NbFe₄Au [No. 216] was studied in r²SCAN, where its bulk modulus K equals 162 GPa.